With r²SCAN+rVV10 with HSE06 band edges, we obtain for Pr on Cd's site in Cd4TeSeS2 (I-42m) (remark: 4f levels left out) a trap level Et − Ev (1+/0) of 1.57 eV and a trap depth Ec − Et (1+/0) of 0.02 eV.

With r²SCAN, we obtain for tetragonal Ga2MoTi5 (P-4m2) a ρ_calc of 6.19 g/cc.

Calculations on monoclinic Zn2YSi2 (C2/m) (keeping the YAl2Si2 lattice) with LDA (VWN) yield a DOS near EF (about ±0.2 eV) of 0.310 states/eV per atom.

Calculations on hexagonal Al3CoY10 (P6_3/mmc) with r²SCAN yield an Y 4d PDOS per atom integrated over occupied states of 2.0, an yttrium 4d band centre (filled states only, Fermi level at zero) of -1.26 eV, a Co 3d PDOS per atom integrated over occupied states of 7.9, a cobalt 3d band centre (filled states only, Fermi level at zero) of -1.71 eV, an Al 3p PDOS per atom integrated over occupied states of 2.4 and an aluminum 3p band centre (filled states only, Fermi level at zero) of -1.83 eV.

With r²SCAN, we obtain for trigonal Ta3TiGe2C2 (P3m1) an ε2^inter(0.5 eV) of 61, an ε2^inter(0.75 eV) of 45, an ε2^inter(1 eV) of 33, an ε2^inter(1.25 eV) of 30, an ε2^inter(1.5 eV) of 29 and an ε2^inter(2 eV) of 18.

Calculations on tetragonal Cu3TiHf (P4/nmm) with r²SCAN yield a shear elastic modulus of 62.8 GPa, a Young's modulus of 165 GPa, a negative ratio of transverse to axial strain of 0.31, a ρ_calc of 9.50 g/cc, a bulk modulus of 146 GPa and an A^U of 1.2.

Calculations on orthorhombic In4Au2Pr (Pnma) with r²SCAN yield a Pr 5d PDOS per atom integrated over occupied states of 2.4, a praseodymium 5d band centre (filled states only, Fermi level at zero) of -2.48 eV, an Au 5d PDOS per atom integrated over occupied states of 9.5, a gold 5d band centre (filled states only, Fermi level at zero) of -5.30 eV, an In 5s PDOS per atom integrated over occupied states of 1.2 and an indium 5s band centre (filled states only, Fermi level at zero) of -5.81 eV.

With r²SCAN, we obtain for rhombohedral AgPt2Fe (R-3m) a Fe 3d PDOS per atom integrated over occupied states of 6.5, an iron 3d band centre (filled states only, Fermi level at zero) of -3.46 eV, a Pt 5d PDOS per atom integrated over occupied states of 9.0, a platinum 5d band centre (filled states only, Fermi level at zero) of -3.57 eV, an Ag 4d PDOS per atom integrated over occupied states of 9.9 and a silver 4d band centre (filled states only, Fermi level at zero) of -4.81 eV.